DFT results

KTlS (space group P3m1) was studied in DFT-PBEsol, where its cell volume equals 92.98 Å³, its number of atoms in the cell equals 3 and its volume per atom equals 30.99 Å³. Sc3Ni4Ge2Si2 (space group Immm) was studied in DFT-r2SCAN, where its unit cell volume (22 atoms) equals 321.0 Å³ and its volume per atom equals 14.59 Å³. InB4N5 (space group Imm2) was studied in DFT-r2SCAN, where its cell volume equals 147.3 Å³, its number of atoms in the cell equals 20 and its volume per atom equals 7.367 Å³. TaMo3 (space group Fm-3m) was studied in DFT-PBEsol, where its unit cell volume equals 252.8 Å³ and its number of atoms in the cell equals 16. Within r²SCAN+rVV10, Fr3TlAs (space group Cmcm) is found to have a unit cell volume of 1017 Å³ and a number of formula units Z of 4. VRuGa (space group P63/mmc) was studied in PET-OMat-S (machine-learned potential), where its unit cell volume (6 atoms) equals 83.43 Å³. BaZrAg (space group P4/nmm) was studied in r²SCAN+SOC, where its unit cell volume equals 185.9 Å³, its number of atoms in the cell equals 6 and its volume per atom equals 30.98 Å³. Within DFT-PBEsol, Ni3Si (space group Pm-3m) is found to have a volume of the conventional unit cell of 41.46 Å³ and a number of formula units Z of 1. Within DFT-r2SCAN, ScAu2Zn4 (space group P42/mnm) is found to have a volume of the unit cell (Z = 2) of 234.8 Å³ and a volume per atom of 16.77 Å³. Within r²SCAN+rVV10, TiNb2S6 (space group C2/m) is found to have a volume of the unit cell (Z = 2) of 348.5 Å³. LaIr2GeSi (space group I4mm) was studied in AM05, where its cell volume V (Z = 2) equals 177.1 Å³. Within SevenNet-0 (machine-learned potential), LiAgF2 (space group C2/m) is found to have a cell volume V of 102.2 Å³ and a number of atoms in the cell of 8. Within DFT-r2SCAN, SrY2B15H2 (space group I4/mmm) is found to have a unit cell volume (Z = 4) of 804.0 Å³ and a volume per atom of 10.05 Å³. Within DFT-PBEsol, BaAg2AlS4 (space group I-42m) is found to have a unit cell volume (Z = 2) of 352.1 Å³. Within HSE06+D3, 1T-germanium diiodide is found to have a unit cell volume of 101.4 Å³ and a number of formula units Z of 1. Within DFT-PBEsol, TiPt4Al3 (space group P4/mmm) is found to have a unit cell volume of 116.7 Å³, a number of formula units Z of 1 and a volume per atom of 14.58 Å³. RbKC2O2 (space group Cmcm) was studied in DFT-HSE06, where its unit cell volume (24 atoms) equals 430.0 Å³. Within DFT-PBE, zircon-type cerium vanadate is found to have a unit cell volume of 352.1 Å³, a number of atoms in the cell of 24 and a volume per atom of 14.67 Å³. Within DFT-r2SCAN, UMoCo2 (space group P2221) is found to have a unit-cell volume of 224.5 Å³ and a number of atoms in the cell of 16. infinite-layer SrCuO2 was studied in DFT-PBE, where its unit-cell volume (Z = 1) equals 54.28 Å³. NbReP2 (space group Pmm2) was studied in revPBE, where its volume of the conventional unit cell (4 atoms) equals 60.64 Å³ and its volume per atom equals 15.16 Å³. Within DFT-PBEsol, ScSe2 (space group C2/m) is found to have a unit cell volume (Z = 4) of 277.7 Å³. Within DFT (LDA), GaAs (gallium arsenide) is found to have a unit cell volume of 177.6 Å³, a number of atoms in the cell of 8 and a volume per atom of 22.20 Å³. MoAgSi2 (space group P4mm) was studied in DFT-r2SCAN, where its unit cell volume equals 117.3 Å³ and its number of formula units Z equals 2. Within r²SCAN+rVV10, Mg5TeO6(TeO3)2 (space group R3) is found to have a cell volume (hexagonal axes) of 745.8 Å³ and a number of formula units Z of 3. Within DFT-PBEsol, V3CrAl2C2 (space group P3m1) is found to have a cell volume V of 92.27 Å³ and a number of atoms in the cell of 8. Y2Sc2O (space group P4/mmm) was studied in BEEF-vdW, where its volume of the unit cell (Z = 1) equals 109.5 Å³. Within DFT-r2SCAN, V4SiC2P (space group P-6m2) is found to have a volume of the unit cell (Z = 1) of 89.01 Å³. In3GaSb4 (space group R-3m) was studied in PET-OMat-S (machine-learned potential), where its cell volume V (hexagonal axes) equals 665.6 Å³ and its number of formula units Z equals 3. NaN3 (space group R-3m) was studied in DFT-PBEsol, where its unit cell volume (hexagonal axes) equals 174.8 Å³ and its number of formula units Z equals 3. Within SevenNet-0 (machine-learned potential), Sr2HfTiO6 (space group Amm2) is found to have a unit cell volume (20 atoms) of 269.1 Å³. Within r²SCAN+rVV10, La4SnAsTe2 (space group P2/m) is found to have a cell volume of 265.9 Å³ and a number of atoms in the cell of 8.